DFT results

Q: What does r²SCAN give for La3YAl8 (R3m)?
A: The La 5d partial density of states at the Fermi level per eV per La atom is 0.90, the La 4f partial density of states at the Fermi level per eV per La atom is 0.11, the Y 4d partial density of states at the Fermi level per eV per Y atom is 0.95 and the Al 3p partial density of states at the Fermi level per eV per Al atom is 0.42.

Q: What does r²SCAN give for Ca<sub>6</sub>InPd<sub>5</sub> (Immm)?
A: The Ca 3d partial density of states at the Fermi level per eV per Ca atom is 0.37, the Pd 4d partial density of states at the Fermi level per eV per Pd atom is 0.14, the In 5s partial density of states at the Fermi level per eV per In atom is 0.024 and the In 5p partial density of states at the Fermi level per eV per In atom is 1.34.

Task: estimate the r²SCAN result for HfZn<sub>4</sub>Zr<sub>3</sub> (P4/mmm).
Answer: Hf 5d partial density of states at the Fermi level per eV per Hf atom 0.22, Zr 4d partial density of states at the Fermi level per eV per Zr atom 0.27 and Zn 3d partial density of states at the Fermi level per eV per Zn atom 0.004

Q: What does r²SCAN give for Co<sub>2</sub>InY<sub>2</sub> (C2/c)?
A: The Y 4d partial density of states at the Fermi level per eV per Y atom is 0.61, the Co 3d partial density of states at the Fermi level per eV per Co atom is 0.92, the In 5s partial density of states at the Fermi level per eV per In atom is 0.040 and the In 5p partial density of states at the Fermi level per eV per In atom is 0.62.

Task: estimate the r²SCAN result for AlNaSi (P4/nmm).
Answer: Al 3p partial density of states at the Fermi level per eV per Al atom 0.021 and Si 3p partial density of states at the Fermi level per eV per Si atom 0.28

Q: What does r²SCAN give for Ba(O2)2 (C2/c)?
A: The Ba 5d partial density of states at the Fermi level per eV per Ba atom is 0.075 and the O 2p partial density of states at the Fermi level per eV per O atom is 0.47.

Task: estimate the r²SCAN result for CuFeNi<sub>6</sub> (P4/mmm).
Answer: Fe 3d partial density of states at the Fermi level per eV per Fe atom 0.33, Ni 3d partial density of states at the Fermi level per eV per Ni atom 0.73 and Cu 3d partial density of states at the Fermi level per eV per Cu atom 0.34

Task: estimate the r²SCAN result for BErNi<sub>4</sub> (P6/mmm).
Answer: Er 5d partial density of states at the Fermi level per eV per Er atom 0.27, Ni 3d partial density of states at the Fermi level per eV per Ni atom 0.35 and B 2p partial density of states at the Fermi level per eV per B atom 0.23

Task: estimate the r²SCAN result for Cs<sub>4</sub>OTl<sub>2</sub> (R-3m).
Answer: Tl 6s partial density of states at the Fermi level per eV per Tl atom 0.044, Tl 6p partial density of states at the Fermi level per eV per Tl atom 0.94 and O 2p partial density of states at the Fermi level per eV per O atom 0.027

Q: What does r²SCAN give for Ga<sub>3</sub>NiRh<sub>2</sub>Sc<sub>3</sub> (P-62m)?
A: The Sc 3d partial density of states at the Fermi level per eV per Sc atom is 0.56, the Ni 3d partial density of states at the Fermi level per eV per Ni atom is 0.47, the Rh 4d partial density of states at the Fermi level per eV per Rh atom is 0.30, the Ga 4s partial density of states at the Fermi level per eV per Ga atom is 0.031 and the Ga 4p partial density of states at the Fermi level per eV per Ga atom is 0.53.

Task: estimate the r²SCAN result for Co<sub>8</sub>Hf<sub>3</sub>Mn (R3m).
Answer: Hf 5d partial density of states at the Fermi level per eV per Hf atom 0.53, Mn 3d partial density of states at the Fermi level per eV per Mn atom 0.30 and Co 3d partial density of states at the Fermi level per eV per Co atom 0.90

Task: estimate the r²SCAN result for Fe<sub>6</sub>PtRh<sub>5</sub> (P2/m).
Answer: Fe 3d partial density of states at the Fermi level per eV per Fe atom 0.99, Rh 4d partial density of states at the Fermi level per eV per Rh atom 0.29 and Pt 5d partial density of states at the Fermi level per eV per Pt atom 0.30

Task: estimate the r²SCAN result for La<sub>3</sub>Pd<sub>4</sub> (R-3).
Answer: La 5d partial density of states at the Fermi level per eV per La atom 0.87, La 4f partial density of states at the Fermi level per eV per La atom 0.083 and Pd 4d partial density of states at the Fermi level per eV per Pd atom 0.10

Q: What does r²SCAN give for GeMoSi (P4/nmm)?
A: The Mo 4d partial density of states at the Fermi level per eV per Mo atom is 0.27, the Ge 4s partial density of states at the Fermi level per eV per Ge atom is 0.004, the Ge 4p partial density of states at the Fermi level per eV per Ge atom is 0.041 and the Si 3p partial density of states at the Fermi level per eV per Si atom is 0.026.

Task: estimate the r²SCAN result for Sr3Mg2Ga4 (C2/m).
Answer: Sr 4d partial density of states at the Fermi level per eV per Sr atom 0.49, Ga 4s partial density of states at the Fermi level per eV per Ga atom 0.025 and Ga 4p partial density of states at the Fermi level per eV per Ga atom 0.59

Task: estimate the r²SCAN result for YPt2Zn (R-3m).
Answer: Y 4d partial density of states at the Fermi level per eV per Y atom 0.48, Pt 5d partial density of states at the Fermi level per eV per Pt atom 0.15 and Zn 3d partial density of states at the Fermi level per eV per Zn atom 0.010

Task: estimate the r²SCAN result for half-Heusler MgPdSb.
Answer: Pd 4d partial density of states at the Fermi level per eV per Pd atom 0.26, Sb 5s partial density of states at the Fermi level per eV per Sb atom 0.034 and Sb 5p partial density of states at the Fermi level per eV per Sb atom 0.74

Q: What does r²SCAN give for Au<sub>2</sub>RhZr (P4/nmm)?
A: The Zr 4d partial density of states at the Fermi level per eV per Zr atom is 0.90, the Rh 4d partial density of states at the Fermi level per eV per Rh atom is 0.38 and the Au 5d partial density of states at the Fermi level per eV per Au atom is 0.10.

Q: What does r²SCAN give for Ca<sub>2</sub>IrO<sub>6</sub>Ti (P2<sub>1</sub>/c)?
A: The Ca 3d partial density of states at the Fermi level per eV per Ca atom is 0.040, the Ti 3d partial density of states at the Fermi level per eV per Ti atom is 0.074, the Ir 5d partial density of states at the Fermi level per eV per Ir atom is 2.15 and the O 2p partial density of states at the Fermi level per eV per O atom is 0.25.

Q: What does r²SCAN give for GeP<sub>4</sub>Y<sub>5</sub> (I4/m)?
A: The Y 4d partial density of states at the Fermi level per eV per Y atom is 0.26, the Ge 4s partial density of states at the Fermi level per eV per Ge atom is 0.005, the Ge 4p partial density of states at the Fermi level per eV per Ge atom is 1.37 and the P 3p partial density of states at the Fermi level per eV per P atom is 0.23.

Q: What does r²SCAN give for Ag<sub>3</sub>Sn (Imm2)?
A: The Ag 4d partial density of states at the Fermi level per eV per Ag atom is 0.042, the Sn 5s partial density of states at the Fermi level per eV per Sn atom is 0.12 and the Sn 5p partial density of states at the Fermi level per eV per Sn atom is 0.40.

Q: What does r²SCAN give for GeRhSr (P2<sub>1</sub>3)?
A: The Sr 4d partial density of states at the Fermi level per eV per Sr atom is 0.54, the Rh 4d partial density of states at the Fermi level per eV per Rh atom is 0.77, the Ge 4s partial density of states at the Fermi level per eV per Ge atom is 0.067 and the Ge 4p partial density of states at the Fermi level per eV per Ge atom is 0.79.

Task: estimate the r²SCAN result for Mo<sub>6</sub>S<sub>4</sub>Se<sub>4</sub>Y (P1).
Answer: Y 4d partial density of states at the Fermi level per eV per Y atom 0.16, Mo 4d partial density of states at the Fermi level per eV per Mo atom 0.84, Se 4p partial density of states at the Fermi level per eV per Se atom 0.25 and S 3p partial density of states at the Fermi level per eV per S atom 0.24

Task: estimate the r²SCAN result for Cu<sub>4</sub>Sc<sub>3</sub> (I4/mmm).
Answer: Sc 3d partial density of states at the Fermi level per eV per Sc atom 0.70 and Cu 3d partial density of states at the Fermi level per eV per Cu atom 0.050